{"compound": "cubic O4 Se1 Zn1", "space_group": "#216", "method": "DFT-PBEsol", "volume of the conventional unit cell (Z = 4) [Å³]": 392.9, "volume per atom [Å³]": 16.37}
{"compound": "trigonal ordered Ti₀.₇₅Hf₀.₂₅Al₂", "space_group": "#156", "method": "DFT-r2SCAN", "volume of the conventional unit cell [Å³]": 193.7, "number of atoms in the cell": 12}
{"compound": "ScCuGa", "space_group": "Pnma", "method": "PET-MAD-S 1.6 (machine-learned potential)", "volume of the conventional unit cell (Z = 4) [Å³]": 196.5}
{"compound": "rhombohedral La2 O4 Sr1", "space_group": "#166", "method": "r2SCAN+U", "volume of the conventional unit cell (hexagonal axes, Z = 3) [Å³]": 353.9, "volume per atom [Å³]": 16.85}